Computed values

When Pd3AuGa2 (space group Ibam) is calculated with DFT (r2SCAN), the formation energy relative to the convex hull is 73 meV atom⁻¹, the cohesive energy is 4.04 eV per atom, the N(E_F) is 0.25 per eV per atom, the γ_band is 3.54 mJ/(mol K²), the density ρ is 11.48 g/cm3 and the formation enthalpy with spin-orbit coupling is -0.473 eV per atom. When Co4AlGe (space group Pmc2_1) is calculated with DFT (r2SCAN), the formation energy relative to the convex hull is 121 meV atom⁻¹, the cohesive energy is 4.49 eV per atom, the N(E_F) is 0.56 per eV per atom, the γ_band is 7.92 mJ/(mol K²) and the density ρ is 8.08 g/cm3.